Computed values

r2SCAN meta-GGA run on Rh2 Sb1 Y2 (Immm) finished: elastic tensor component C11 = 202 GPa, elastic tensor component C12 = 92.5 GPa, elastic tensor component C13 = 90.6 GPa, elastic tensor component C22 = 221 GPa, elastic tensor component C23 = 59.0 GPa, elastic tensor component C33 = 170 GPa
r²SCAN+rVV10 run on Bi1 In2 Sn1 (P4mm) finished: Bi–Bi nearest-neighbor distance = 3.29 Å, In–In nearest-neighbor distance = 3.29 Å, Sn–Sn nearest-neighbor distance = 3.29 Å
r²SCAN+rVV10 run on O1 Y3 Zr1 (P4/mmm) finished: net magnetic moment μ = 0.00 Bohr magnetons per atom
r2SCAN meta-GGA run on Na3AuGe4 (Pmmn) finished: unscreened free-electron (Drude) plasma energy = 1.81 eV, smallest principal Drude plasma energy ħω_p = 0.55 eV, first (lowest) plasmon energy = 12.25 eV, total solar absorptance of an opaque surface = 53 %, visible light transmittance of a 10 nm film = 38 %, energy width ΔE of the hyperbolic window = 0.00 eV